Calculated properties

A-type Y2O3 (P-3m1), +2.4% biaxial strain in the (0001) plane
functional: HSE06+BSE
binding energy of the lowest direct exciton: 0.500 eV
energy of the lowest bright exciton: 5.473 eV
refractive index at 589 nm with excitons: 2.176
observed: unstrained Y2O3 (cubic, Ia-3): refractive index = 1.93 (at 589 nm)

Ho3Cu3Sb4 (No. 220)
functional: r2SCAN
field gradient Vzz (Cu): 0.45 ×10²¹ V/m²
field gradient's asymmetry (Cu): 0.00
quadrupole coupling size (Cu): 2.42 MHz
highest NQR line (Cu): 1.21 MHz
field gradient Vzz (Sb): -16.6 ×10²¹ V/m²
field gradient's asymmetry (Sb): 0.00

Sc4AsS3 (No. 139)
functional: r2SCAN, from the optical spectrum
plasma energy of the free electrons: 5.44 eV

PbCd2ZnSe4 (No. 6), -1.2% isotropic strain within the (001) plane
functional: r2SCAN
energy relative to the unstrained cell: 1.467 meV/atom
mean in-plane stress, positive in tension: -0.703 GPa

WFe5 (No. 216)
functional: r2SCAN
electrons per atom (filled shells, W 5d): 5.1
band centre from the Fermi level (filled shells, W 5d): -3.14 eV
electrons per atom (filled shells, Fe 3d): 6.7
band centre from the Fermi level (filled shells, Fe 3d): -2.92 eV

CuSnP2 (No. 122)
functional: r2SCAN
band centre from the Fermi level (filled shells, P 3p): -3.14 eV

AgBi2F8 (No. 12)
functional: PBEsol
remark: doubtful: the average over energy may be far from the value at the Fermi level itself, and can even change the other way
density of states within about 0.4 eV of the Fermi level: 0.323 states/eV per atom

Ag3In2(PO4)3 (No. 15)
functional: r2SCAN
rms displacement along one axis at 0 K (Ag): 0.052 Å
rms displacement along one axis at 0 K (In): 0.035 Å
rms displacement along one axis at 0 K (P): 0.041 Å
rms displacement along one axis at 0 K (O): 0.060 Å

Ca2NiPd4Ge3 (No. 115)
functional: r2SCAN
resistivity times mean free path along worst axis: 28.4 ×10⁻¹⁶ Ω m²

Sn3Se3S (No. 11)
functional: r2SCAN
shear modulus: 16 GPa
Young's modulus: 39 GPa

Nb4N5 (No. 87), biaxially strained by +1.6% in the (001) plane, cell otherwise fixed
functional: PET-MAD-S 1.6 (machine-learned potential)
remark: without LO-TO splitting
highest zone-center phonon: 577 cm⁻¹

Cu2ZnSnS4 (I-42m), S vacancy, in the growth that favours it most
functional: r2SCAN with HSE06 band edges
formation energy with Fermi level in mid gap: 1.18 eV

WC-type hafnium monosulfide, (11-20) slab, film 6.7 angstroms in thickness
functional: r2SCAN
work function: 3.51 eV

BaCu2GeSe4 (No. 23), +0.75% isotropic strain within the (001) plane
functional: PBE0
volume: 26.5 Å³ per atom

BaAu2O4 (No. 88), point defect Au_i, Δμ from equilibrium with the host's decomposition products
functional: r2SCAN with HSE06 band edges
formation energy with Fermi level in mid gap: 3.74 eV

C2/m NbAs2(001) on Pnma SrZrO3(001)
functional: r2SCAN+rVV10
shortest distance across: 2.02 Å
interface dipole: 1.06 eV

CsRbMn2Br6 (No. 187)
functional: SevenNet-l3i5 (machine-learned potential)
remark: not the ground state
volume: 34.1 Å³ per atom

PbGe(PO4)2 (No. 15)
functional: r2SCAN
electron Frohlich coupling: 4.04
electron polaron binding: 169 meV
electron polaron mass: 1.4 m_e
hole Frohlich coupling: 7.79
mean longitudinal polar phonon: 40 meV

CsEuSiS4 (No. 19), temp. 300 K
functional: r2SCAN+rVV10
median free path (heat carriers): 19 nm
median speed (heat carriers): 1.6 km/s
median lifetime (heat carriers): 11 ps

alpha-quartz germanium oxide, P_Ge-Hf_Ge pair
functional: PBE0
remark: the host may rearrange around Hf_Ge–P_Ge(-1); the host may rearrange around P_Ge(-1)
binding energy (positive if they attract) (Hf_Ge(0) + P_Ge(-1) → Hf_Ge–P_Ge(-1)): 0.81 eV

HfCuSi (P4/nmm)
functional: r2SCAN
mean Bader basin volume (Hf): 14.7 Å³
mean Bader basin volume (Cu): 12.5 Å³
mean Bader basin volume (Si): 18.2 Å³

RbTl2Ni2F7 (No. 139)
functional: r2SCAN+U
distance to the next valence band of its spin: 0.00 eV

Mo2TeSeS2 (No. 156), temp. 300 K
functional: r2SCAN+rVV10
frequency below which heat is carried (50%): 85 cm-1
frequency below which heat is carried (90%): 149 cm-1

La2Ir5P3 (No. 72)
functional: r2SCAN
permittivity at 633 nm (ε1): 1.5
permittivity at 633 nm (ε2): 19